Q: What does r2SCAN+rVV10 give for a NiB(010) (Cmcm)/LaZn5(10-10) (P6/mmm) junction?
A: The separation work is 2.90 J/m², the shortest distance across the interface is 2.04 Å and the ΔΦ (NiB relative to LaZn5) is 1.10 eV.

Q: What does r2SCAN+rVV10 give for an IrO2(110) (P42/mnm)/RbCl(100) (Fm-3m) junction (remark: this method failed a lab check: work of separation)?
A: The separation work is 0.739 J/m².

Q: What does r2SCAN+rVV10 give for a MoTe2(001) (P21/m)/Co2FeSi(110) (Fm-3m) junction?
A: The separation work is 1.07 J/m², the shortest distance across the interface is 2.51 Å and the ΔΦ (MoTe2 relative to Co2FeSi) is -0.341 eV.

Q: What does r2SCAN+rVV10 give for a KCl(100) (Fm-3m)/CsGeI3(11-20) (R3m) junction?
A: The separation work is 0.108 J/m², the shortest distance across the interface is 3.45 Å and the potential step due to the interface dipole is -0.211 eV.

Q: What does r2SCAN+rVV10 give for a Ti(0001) (P63/mmc)/SrO2(001) (I4/mmm) junction (remark: this method failed a lab check: work of separation)?
A: The separation work is 8.55 J/m².

Task: estimate the r2SCAN+rVV10 result for a ZrB12(100) (Fm-3m)/SrO(100) (Fm-3m) junction (remark: this method failed a lab check: work of separation).
Answer: separation work 2.16 J/m²

Task: estimate the r2SCAN+rVV10 result for a TiIr3(110) (Pm-3m)/Ta(110) (Im-3m) junction.
Answer: separation work 6.49 J/m², shortest distance across the interface 2.56 Å and ΔΦ (TiIr3 relative to Ta) -0.20 eV

Task: estimate the r2SCAN+rVV10 result for O-terminated PdCoO2(0001) covered by Ni(111).
Answer: ideal work of separation (W_sep) 3.33 J/m², min(W_sep, 2γ_metal) 3.33 J/m², contact angle θ 70 degrees and metal–substrate distance 1.83 Å

Q: What does r2SCAN+rVV10 give for a CeO2(110) (Fm-3m)/Sb2S3(100) (Pnma) junction?
A: The separation work is 0.445 J/m², the shortest distance across the interface is 2.27 Å and the potential step due to the interface dipole is -1.39 eV.

Q: What does r2SCAN+rVV10 give for LaAlO3(11−20) covered by Sr(111) (remark: this method failed its lab check)?
A: The ideal work of separation (W_sep) is 1.10 J/m², the min(W_sep, 2γ_metal) is 0.86 J/m² and the contact angle θ is 0 degrees.

Task: estimate the r2SCAN+rVV10 result for a LaOF(100) (P4/nmm)/InP(110) (F-43m) junction.
Answer: separation work 1.26 J/m², shortest distance across the interface 2.16 Å and potential step due to the interface dipole -2.38 eV

Task: estimate the r2SCAN+rVV10 result for a W2B(101) (I4/mcm)/Cr2AlC(0001) (P63/mmc) junction.
Answer: separation work 5.46 J/m², shortest distance across the interface 2.15 Å and ΔΦ (W2B relative to Cr2AlC) -0.290 eV

Task: estimate the r2SCAN+rVV10 result for a NdCd(110) (Pm-3m)/InGa3N4(010) (Cm) [wurtzite (11-20)] junction (remark: this method failed a lab check: work of separation).
Answer: separation work 2.12 J/m²

Q: What does r2SCAN+rVV10 give for a Ru(10-10) (P63/mmc)/CuAlO2(01-12) (R-3m) junction (remark: this method failed a lab check: work of separation)?
A: The separation work is 1.63 J/m².

Q: What does r2SCAN+rVV10 give for a BaTe(100) (Fm-3m)/GeS(001) (Pnma) junction?
A: The separation work is 0.345 J/m², the shortest distance across the interface is 3.29 Å and the potential step due to the interface dipole is -0.407 eV.

Q: What does r2SCAN+rVV10 give for a Ni3P(100) (I-4)/InGaAs2(100) (P-4m2) [zincblende (110)] junction (remark: this method failed a lab check: work of separation)?
A: The separation work is 1.78 J/m².

Task: estimate the r2SCAN+rVV10 result for Pm-3m VRh3(110) on I41/amd HfSiO4(101) (remark: this method failed a lab check: work of separation).
Answer: separation work 2.05 J/m²

Task: estimate the r2SCAN+rVV10 result for Y2SiO5(001) covered by Ni(001) (remark: this method failed a lab check: a work of adhesion's change between two substrates).
Answer: ideal work of separation (W_sep) 1.37 J/m², min(W_sep, 2γ_metal) 1.37 J/m² and contact angle θ 122 degrees

Task: estimate the r2SCAN+rVV10 result for Fm-3m NiSi2(110) on P6422 TaSi2(10-10).
Answer: separation work 3.03 J/m², shortest distance across the interface 2.24 Å and ΔΦ (NiSi2 relative to TaSi2) 0.925 eV

Task: estimate the r2SCAN+rVV10 result for a KCl(100) (Fm-3m)/SrAu2O4(112) (I41/a) junction.
Answer: separation work 0.333 J/m², shortest distance across the interface 2.67 Å and potential step due to the interface dipole -0.871 eV

Q: What does r2SCAN+rVV10 give for R3m MoS2(0001) on I-42m Cu2HgSiTe4(103)?
A: The separation work is 0.28 J/m², the shortest distance across the interface is 2.28 Å and the potential step due to the interface dipole is -0.07 eV.

Q: What does r2SCAN+rVV10 give for a Cr(100) (Im-3m)/RuSi(100) (P213) junction (remark: this method failed a lab check: work of separation)?
A: The separation work is 2.95 J/m².

Q: What does r2SCAN+rVV10 give for a CdSnAs2(110) (I-42d)/SiO2(01-11) (P3221) junction?
A: The separation work is 0.441 J/m², the shortest distance across the interface is 1.82 Å and the potential step due to the interface dipole is -0.252 eV.

Q: What does r2SCAN+rVV10 give for a BAs(110) (F-43m)/ZrO2(001) (P42/nmc) junction?
A: The separation work is 1.28 J/m², the shortest distance across the interface is 1.44 Å and the potential step due to the interface dipole is 1.04 eV.